{"formula": "rhombohedral Be2 Cd2 Hg1 Te5", "sg": "R3m", "xc": "SevenNet-0+D3(BJ) (machine-learned potential)", "conventional cell volume (hexagonal axes, 30 atoms) [Å³]": 868.5}
{"formula": "monoclinic S4 Ti1 Zr1", "sg": "P2/m", "xc": "r²SCAN+D3(BJ)", "conventional cell volume [Å³]": 125.1, "number of formula units Z": 1}
{"formula": "orthorhombic Nb1 Ta1", "sg": "Cmmm", "xc": "r²SCAN", "conventional cell volume [Å³]": 72.32, "number of formula units Z": 2}
{"formula": "hexagonal Co3 Lu1 P2", "sg": "P6/mmm", "xc": "PBE", "conventional cell volume (6 atoms) [Å³]": 77.20}
{"formula": "cubic Bi1 K1 Nb2 O6", "sg": "Fm3̄m", "xc": "PBE", "conventional cell volume (40 atoms) [Å³]": 533.3}
{"formula": "Cu3Au-type Pt₃Ge", "xc": "PBEsol", "conventional cell volume (4 atoms) [Å³]": 60.00}
{"formula": "monoclinic Hf2 S2 Se4 Zr1", "sg": "C2/m", "xc": "r²SCAN+D3(BJ)", "conventional cell volume (Z = 2) [Å³]": 440.2}
{"formula": "Mo5Ni2", "sg": "C2/m", "xc": "PBEsol", "conventional cell volume (14 atoms) [Å³]": 196.8}
{"formula": "rhombohedral Ge1 La1 Ni2", "sg": "R3̄m", "xc": "PET-OMat-S (machine-learned potential)", "conventional cell volume (hexagonal axes) [Å³]": 218.1, "number of formula units Z": 3, "volume per atom [Å³]": 18.17}
{"formula": "trigonal ordered NaNbSe₁.₅Te₀.₅", "sg": "P3m1", "xc": "HSE06", "conventional cell volume [Å³]": 170.3, "number of atoms in the cell": 8}
{"formula": "triclinic Ga4 S5 Se1", "sg": "P1", "xc": "r²SCAN+rVV10", "conventional cell volume [Å³]": 217.8, "number of formula units Z": 1}
{"formula": "tetragonal Hf1 Ni2 Si4 Zr1", "sg": "P4mm", "xc": "PBEsol", "conventional cell volume [Å³]": 117.4, "number of formula units Z": 1}
{"formula": "A15 Nb₃Si", "xc": "PBEsol", "conventional cell volume [Å³]": 129.6, "number of formula units Z": 2, "volume per atom [Å³]": 16.20}
{"formula": "tetragonal Hf1 O6 Pb2 Ti1", "sg": "P4/mmm", "xc": "r²SCAN", "conventional cell volume [Å³]": 131.3, "number of formula units Z": 1}
{"formula": "tetragonal Ga1 Mn4 S5", "sg": "I4/m", "xc": "r²SCAN", "conventional cell volume [Å³]": 347.8, "number of formula units Z": 2}
{"formula": "Bi4Se5", "sg": "C2/m", "xc": "r²SCAN+rVV10", "conventional cell volume [Å³]": 2673, "number of atoms in the cell": 90, "volume per atom [Å³]": 29.70}